DFT results

Mo3S4SeTe [Cm] was studied in rVV10, where its ΔE_f equals -0.8 eV/atom.
Within r²SCAN+U+rVV10 and HSE06, WRb2Cl6 [C2/m] is found to have a highest longitudinal-optic (LO) polar mode frequency of 335 cm-1.
ordered Mg0.2Cd0.2Zn0.6O [R3m] was studied in HSE06, where its minimum optical phonon frequency ω_min at the Γ point (imaginary modes negative) equals 42.42 cm-1.
Within r²SCAN+D3(BJ), PbCa2Br6 [C2/m] (biaxially strained by +1.2% in the (001) plane) is found to have a computed energy gap of 3.8 eV.
AuLaN [I4/mmm] was studied in r2SCAN, where its bulk-to-shear modulus ratio equals 4.89, its longitudinal sound velocity equals 3.54 km s⁻¹, its shear wave velocity equals 1.42 km s⁻¹, its average elastic wave velocity v_m equals 1.61 km s⁻¹, its characteristic Debye temperature Θ equals 174 K and its minimal lattice thermal conductivity (k_min) equals 0.47 W/m-K.
ZnPdIrZr [I-4m2] was studied in r2SCAN, where its L* equals 77, its CIELAB a* (+ red, − green) equals 2, its color parameter b* equals -2 and its C* equals 2.
MnTi(BO3)2 [R-3] was studied in r²SCAN+U shifted to the HSE06 gap, where its n_∞ equals 2.02, its optical permittivity ε_opt equals 4.09, its RI at 589 nm equals 2.10, its static electronic birefringence equals 0.072, its birefringence at 589 nm equals 0.067 and its ν_d equals 15.
glassy Si0.7Sr0.3O0.42N0.853 was studied in r²SCAN+rVV10 (remark: a learned potential made the glass; this method failed its lab check; its conductivities tend to be low), where its κ_AF at 100 K equals 0.347 W/m-K, its κ_AF at 150 K equals 0.495 W/m-K, its κ_AF at 200 K equals 0.604 W/m-K, its κ_AF at 250 K equals 0.684 W/m-K, its κ_AF at 400 K equals 0.828 W/m-K and its κ_AF at 500 K equals 0.878 W/m-K.
Ga3Ho5 [P63/mcm] was studied in r2SCAN, where its intraband plasma frequency equals 1.73 eV, its root mean square (RMS) electron velocity on the Fermi surface equals 1.75 ×10⁵ m/s, its product of resistivity and mean free path equals 32.9 ×10⁻¹⁶ Ω m², its plasma frequency along the direction where it is lowest equals 1.43 eV, its ω_p,max equals 2.20 eV and its product of resistivity and electron mean free path along the most favourable axis equals 20.8 ×10⁻¹⁶ Ω m².
Within r2SCAN, GaNb4B [Cmcm] is found to have a density of 8.20 g/cm^3, a ΔE vs. competing phases of 113 meV/atom, a cohesive energy of 6.14 eV/atom and a DOS at E_F of 0.51 per eV per atom.
Within r²SCAN+rVV10, Ba3Ca2Bi4 [C2/m] is found to have a cell volume per atom of 40 Å³/atom.
Within r2SCAN, ordered Ga2.5Al0.5N2P [P3m1] is found to have a ΔE_f of -0.5 eV/atom.
ScRhZnGa [F-43m] was studied in r2SCAN, where its cell volume per atom equals 15 Å³/atom.
Y2ZnIn [Amm2] was studied in PET-MAD-S 1.6 (machine-learned potential), where its isotropic shear modulus μ (Hill approximation) equals 28.07 GPa, its Young's modulus (Voigt–Reuss–Hill average) equals 72.62 GPa, its energy difference ΔE with respect to the P4/mmm phase equals 21.48 meV/atom, its ν_VRH equals 0.293, its longitudinal sound speed in the polycrystalline material equals 4.085 km s⁻¹ and its polycrystalline shear wave velocity equals 2.209 km s⁻¹.
Bi8La10O27 [P1] was studied in r2SCAN, where its bismuth 6p occupation number per atom equals 1.6, its centroid of the occupied Bi 6p PDOS (E_VBM = 0) equals -3.73 eV, its oxygen 2p occupation number per atom equals 4.9 and its centroid of the occupied O 2p PDOS (E_VBM = 0) equals -2.43 eV.
Within PBEsol, a (10-10)-oriented surface of GaZnNi2Sc4 [R-3m] (slab thickness = 6.6 Å) is found to have a specific surface energy of 1.6 J m⁻².
Within r2SCAN, CeFe4Al8 [I4/mmm] is found to have an interband contribution to ε_2 at 0.5 eV of 53, an interband contribution to ε_2 at 0.75 eV of 49, an interband contribution to ε_2 at 1 eV of 46, an interband contribution to ε_2 at 1.25 eV of 36, an interband contribution to ε_2 at 1.5 eV of 28 and an interband contribution to ε_2 at 2 eV of 23.
Within r²SCAN+rVV10, ThNBr [P4/nmm] is found to have an average phonon frequency of the Th atoms of 124 cm-1, an average phonon frequency of the N atoms of 479 cm-1 and an average phonon frequency of the Br atoms of 107 cm-1.
Within r2SCAN, Ni2CeB2C [I4/mmm] is found to have a boron 2p occupation number per atom of 2.5, an E_F-referenced center of mass of the occupied B 2p partial DOS of -4.57 eV, a carbon 2p occupation number per atom of 3.2 and an E_F-referenced center of mass of the occupied C 2p partial DOS of -4.72 eV.
Within r²SCAN+U shifted to the HSE06 gap, CrAlMg14O16 [Pmmm] is found to have a RI at 589 nm (along a) of 1.75, an index of refraction for b-polarized light (589 nm) of 1.68 and a real part of the refractive index for E ∥ c at 589 nm of 1.75.
SnCs2BrCl3I2 [Fmm2] (biaxially strained by +2% in the (100) plane) was studied in r2SCAN, where its cell volume per atom equals 38 Å³/atom.
Within r2SCAN, YRhZnSi [Pna21] is found to have a cell volume per atom of 17 Å³/atom.
WNbBa2N5 [Cmc21] was studied in r2SCAN, where its elastic stiffness constant C11 equals 219 GPa, its elastic stiffness constant C12 equals 67.0 GPa, its elastic stiffness constant C13 equals 42.3 GPa, its elastic stiffness constant C22 equals 109 GPa, its elastic stiffness constant C23 equals 83.0 GPa and its elastic stiffness constant C33 equals 113 GPa.
Within r2SCAN, paradamite (Zn2AsO5H) is found to have a highest longitudinal-optic (LO) polar mode frequency of 3602 cm-1.